DFT results

Compound	Symmetry	Case	Theory	Result
C26H39Cl2N2O4Y	C2	-	r2SCAN+rVV10	d_NN(H–C) 1.08 Å; d_NN(N–C) 1.30 Å; d_NN(C–O) 1.34 Å; closest C–C contact distance 1.39 Å; d_NN(Y–C) 2.41 Å; d_NN(Y–Cl) 2.61 Å
BiPdMg3	P21/m	-	r²SCAN	reflection dip wavelength λ_dip 440 nm; R_min at the reflectivity dip 52 %
GaAlO3	R32	interstitial O	HSE06	ZPL energy for electron capture by the +1 charge state 4.69 eV; relaxation energy E_rel (electron capture, initial charge +1) 1.71 eV; vertical emission energy for radiative electron capture by the +1 state 2.99 eV; PL band width W(300 K) for electron capture by the +1 state 0.91 eV
strontium mononitride	C2/m	at 300 K	r²SCAN	frequency ω at which the normalized cumulative κ_L of 100 nm grains reaches 50% 68 cm⁻¹; frequency ω at which the normalized cumulative κ_L of 100 nm grains reaches 90% 144 cm⁻¹
WRuIr2	Ama2	-	r²SCAN	L* 82; a* (CIELAB colour) -1; yellowness (b*) -2; colour coordinate C* (CIELAB) 2
InPdSc2	P4/mmm	-	r²SCAN	Sc 3d contribution to N(E_F) in states per eV per Sc atom 0.76; Pd 4d contribution to N(E_F) in states per eV per Pd atom 0.22; In 5s contribution to N(E_F) in states per eV per In atom 0.032; In 5p contribution to N(E_F) in states per eV per In atom 0.36
AlZnAsS	R3m	N incorporated on the S sublattice (N_S), in the growth that favours it most	r2SCAN with HSE06 band edges	defect formation energy at the valence band maximum (q = 0) 3.14 eV; defect formation energy at the valence band maximum (q = -1) 3.22 eV
Cr2SiO4	Fddd	-	r2SCAN+U	elastic modulus c11 307 GPa; elastic modulus c12 56.4 GPa; elastic modulus c13 142 GPa; elastic modulus c22 100 GPa; elastic modulus c23 42.5 GPa; elastic modulus c33 408 GPa
GaTb3O6	Cmc21	-	r²SCAN	electron effective mass m_e* along the c direction 0.45 m0; electron m* (∥ a) 0.47 m0; electron effective mass along the b axis 0.48 m0
AlNiY	Pnma	-	r²SCAN	bulk modulus B 99 GPa
Be3AuRh2	P4/mmm	-	r²SCAN	Rh 4d contribution to N(E_F) in states per eV per Rh atom 0.27; Au 5d contribution to N(E_F) in states per eV per Au atom 0.081
AgMgRbTe2	I-4m2	-1% uniaxial strain along [001]	LDA	mean atomic volume 29.0 Å³ per atom